Computed values

With r²SCAN+U, we obtain for monoclinic Li₄FeAlO₆ [C2] an n-type DOS effective mass of 17 m_e, a Nc at 300 K of 1.8e+21 per cm³, a CB1–CB2 separation within the CBM spin channel of 0.03 eV, a hole effective mass of 2.3 m_e, a hole DOS effective mass of 2.8 m_e and an effective density of states in the valence band at 300 K of 1.2e+20 per cm³.
With r²SCAN+rVV10, we obtain for Na3Ca2PaSe6 [C2/m] an n-type DOS effective mass of 23 m_e, a Nc at 300 K of 2.8e+21 per cm³, an energy separation to the next conduction band of 0.14 eV, a hole effective mass of 2.2 m_e, a hole DOS effective mass of 5.9 m_e and an effective density of states in the valence band at 300 K of 3.6e+20 per cm³.
Calculations on monoclinic Rb₂PmYSe₄ [P2/m] with r²SCAN+rVV10 yield an n-type DOS effective mass of 1.2 m_e, a Nc at 300 K of 3.4e+19 per cm³, an energy separation to the next conduction band of 0.01 eV, a hole effective mass of 0.74 m_e, a hole DOS effective mass of 1.4 m_e and an effective density of states in the valence band at 300 K of 4.3e+19 per cm³.
With DFT-r2SCAN, we obtain for Ag2RuF6 [C2/m] an n-type DOS effective mass of 17 m_e, a Nc at 300 K of 1.8e+21 per cm³, a CB1–CB2 separation within the CBM spin channel of 0.00 eV, a hole effective mass of 8.1 m_e, a hole DOS effective mass of 9.1 m_e and an effective density of states in the valence band at 300 K of 6.9e+20 per cm³.
With r²SCAN+U, we obtain for monoclinic MgFe₂(PO₄)₂ [C2/c] an n-type DOS effective mass of 3.2 m_e, a Nc at 300 K of 1.4e+20 per cm³, a CB1–CB2 separation within the CBM spin channel of 0.00 eV, an energy separation to the opposite-spin conduction band minimum of 0.65 eV, a hole DOS effective mass of 18 m_e and an effective density of states in the valence band at 300 K of 1.9e+21 per cm³.
Calculations on Cs2KCu3P2 [R-3m] with r²SCAN+rVV10 yield an n-type DOS effective mass of 1.2 m_e, a Nc at 300 K of 3.2e+19 per cm³, an energy separation to the next conduction band of 0.00 eV, a hole effective mass of 1.5 m_e, a hole DOS effective mass of 3.2 m_e and an effective density of states in the valence band at 300 K of 1.5e+20 per cm³.
With DFT-r2SCAN, we obtain for orthorhombic AcMgH₅ [Cmcm] an n-type DOS effective mass of 0.62 m_e, a Nc at 300 K of 1.2e+19 per cm³, an energy separation to the next conduction band of 1.14 eV, a hole effective mass of 0.94 m_e, a hole DOS effective mass of 2.6 m_e and an effective density of states in the valence band at 300 K of 1.1e+20 per cm³.
Calculations on monoclinic NbSbO₄ [Cm] with DFT-r2SCAN yield an n-type DOS effective mass of 1.4 m_e, a Nc at 300 K of 4.2e+19 per cm³, an energy separation to the next conduction band of 0.65 eV, a hole effective mass of 2.2 m_e, a hole DOS effective mass of 4.5 m_e and an effective density of states in the valence band at 300 K of 2.4e+20 per cm³.